Simulation summary

- orthorhombic calcium platinum oxide CaPtO3 (Pnma), calculated at 300 K: DFT (r2SCAN) lattice contribution to the thermal conductivity 5.0 W m-1 K-1, lattice contribution to thermal conductivity in the isotopically pure limit 5.0 W m-1 K-1, lattice contribution to the thermal conductivity with 100 nm grains 3.7 W m-1 K-1, phonon thermal diffusivity Dph 1.8 mm²/s, volumetric heat capacity at constant volume 2.78 MJ/(m³ K), specific-heat-weighted anharmonic phonon linewidth in percent of frequency 3.5
- baddeleyite-type TiO2 (P21/c), calculated at 300 K: DFT (r2SCAN) phonon thermal conductivity along the a axis 9.3 W m-1 K-1, κph ∥ b 9.6 W m-1 K-1, lattice thermal conductivity along [001] 9.1 W m-1 K-1 [observed: TiO2 (phase not stated): thermal conductivity = 8.79 W/(m K) (in the basal plane, 317 K), thermal conductivity = 13 W/(m K) (along c, 273 K)]
- monoclinic Y2O2(O2) (C2/m), calculated at 300 K: DFT (r2SCAN) phonon thermal conductivity along the a axis 18 W m-1 K-1, κph ∥ b 18 W m-1 K-1, lattice thermal conductivity along [001] 16 W m-1 K-1
- rhombohedral CsEr6CI12 (R-3), calculated at 300 K: r²SCAN+rVV10 phonon thermal conductivity along the a axis 0.50 W m-1 K-1, κph ∥ b 0.50 W m-1 K-1, lattice thermal conductivity along [001] 0.61 W m-1 K-1
- orthorhombic cadmium arsenide CdAs2 (Pna21), calculated at 600 K: r²SCAN+rVV10 phonon thermal conductivity along the a axis 2.1 W m-1 K-1, κph ∥ b 1.9 W m-1 K-1, lattice thermal conductivity along [001] 2.2 W m-1 K-1
- 2H-MoTe2 (P63/mmc), at 600 K: r²SCAN+rVV10 phonon thermal conductivity along the a axis 13 W m-1 K-1, κph ∥ b 13 W m-1 K-1, lattice thermal conductivity along [001] 1.2 W m-1 K-1
- Mn2GeSe4 olivine, calculated at 300 K: DFT (r2SCAN) lattice contribution to the thermal conductivity 1.6 W m-1 K-1, lattice contribution to thermal conductivity in the isotopically pure limit 1.7 W m-1 K-1, lattice contribution to the thermal conductivity with 100 nm grains 1.3 W m-1 K-1, phonon thermal diffusivity Dph 0.97 mm²/s, volumetric heat capacity at constant volume 1.68 MJ/(m³ K), specific-heat-weighted anharmonic phonon linewidth in percent of frequency 2.8